DFT results

* Y3Co2Sn4 (C2/m): r²SCAN elastic constant (C11) 116 GPa, elastic constant (C12) 68.1 GPa, elastic constant (C13) 31.0 GPa, elastic constant (C22) 151 GPa, elastic constant (C23) 35.0 GPa, elastic constant (C33) 161 GPa
* hexagonal BaCa2In6O12 (P-6): r2SCAN shifted to the HSE06 gap onset of direct absorption at 1 per μm 3.89 eV, calculated onset above band gap 0.28 eV, onset of direct absorption at 10 per μm 4.62 eV, direct absorption at 589 nm 0.00 per μm, efficiency of an ideal solar cell 0.5 μm thick by direct absorption 0.2 %
* trigonal BiGaTeO6 (P312), Va_{Ga}: r2SCAN with HSE06 band edges (remark: further charges may be stable) zero phonon line (electron capture at charge 0) 2.92 eV, relaxation energy (electron capture at charge 0) 1.37 eV, mean phonon energy (electron capture at charge 0) 86 meV, lower bound on the Huang Rhys factor (electron capture at charge 0) 16.0, classical barrier to nonradiative capture (electron capture at charge 0) 0.44 eV, emission peak if radiative (electron capture at charge 0) 1.55 eV
* orthorhombic Ca6In5Sn (Cmmm): r²SCAN permittivity at 633 nm (ε1) -11, permittivity at 633 nm (ε2) 11
* tetragonal ThNBr (P4/nmm), at a temperature of 300 K: r2SCAN+rVV10 lattice thermal conductivity 8.0 W/(m K), isotopically pure lattice thermal conductivity 8.1 W/(m K), lattice thermal conductivity in 100 nm grains 6.1 W/(m K), lattice thermal diffusivity 4.7 mm²/s, isochoric heat capacity 1.69 MJ/(m³ K), heat capacity weighted anharmonic linewidth percent of frequency 0.92
* Nb4P3 (Cmcm): r²SCAN formation energy -1.01 eV/atom
* orthorhombic K2NiAs2 (Cmcm): r2SCAN+rVV10 and r2SCAN electron Frohlich coupling 0.812, electron polaron binding 15 meV, electron polaron mass 0.39 m_e, mean longitudinal polar phonon 18 meV
* tetragonal V2CrIr2CuAl2 (P-4m2): r2SCAN+SOC orbital moments (spins along c, V) -0.002 μB